Simulation summary

[PBEsol+SOC] TaNiCo2 in P4/mmm: total spin moment = 0.77 μB per formula unit
[HSE06] CsRbZnPb in Pnma: total spin moment = 0.00 μB per formula unit
[HSE06] Bi2Fe4O9 in Pbam (remark: in its own antiferromagnetic order): total spin moment = 0.00 μB per formula unit
[r²SCAN] Cd4FeOTe2Se2 in C2 (remark: another spin order may be lower): total spin moment = 4.01 μB per formula unit
[r²SCAN] Ra2SiO4 in C2/m: total spin moment = 0.00 μB per formula unit
[PBE] CsNa2HSe2 in I4mm: total spin moment = 0.00 μB per formula unit
[PBEsol] WMn2AlB4 in Pmmm (remark: another spin order may be lower): total spin moment = 2.29 μB per formula unit
[r²SCAN] Fe2TcTl in I4/mmm (remark: the magnetic order is undecided): total spin moment = 0.00 μB per formula unit
[PBEsol] Ti4CO5 in C2/m: total spin moment = 0.00 μB per formula unit
[HSE06] FeIr2 in C2/m (remark: not the ground state): total spin moment = 4.16 μB per formula unit
[PBEsol] Pt4Zn11Al in I4/mmm: total spin moment = 0.00 μB per formula unit
[r²SCAN] TiFe4Ga3 in Pmmm: total spin moment = 9.0 μB per formula unit
[r²SCAN] GaAlSb2 in P-4m2: total spin moment = 0.00 μB per formula unit
[r²SCAN] ZrRh2Au in P4/mmm (remark: the magnetic order is undecided): total spin moment = 0.4 μB per formula unit
[HSE06] Pt2Fe5Pd3 in P2/m (remark: another spin order may be lower): total spin moment = 18.64 μB per formula unit
[r²SCAN] Co4Mn3Fe in Im-3m (remark: another spin order may be lower): total spin moment = 17.17 μB per formula unit
[PBEsol] Fe6Co2PtNi3 in Pm (remark: another spin order may be lower): total spin moment = 21.22 μB per formula unit
[r²SCAN] K3Nb(O2)4 in I-42m: total spin moment = 0.00 μB per formula unit
[r²SCAN] Fe3Ga2 in R-3m: total spin moment = 6.53 μB per formula unit
[r2SCAN+rVV10] K2Mo4O13 in P-1: total spin moment = 0.00 μB per formula unit
[r²SCAN] CoPtFe6 in P-6m2 (remark: not the ground state): total spin moment = 19.54 μB per formula unit
[r²SCAN] Ti3NbAl2C2 in P3m1: total spin moment = 0.00 μB per formula unit
[r2SCAN+rVV10] Rb4Ag3Cl10 in I4/mmm: total spin moment = 0.00 μB per formula unit
[HSE06] Ge18AsN23 in Pm: total spin moment = 0.00 μB per formula unit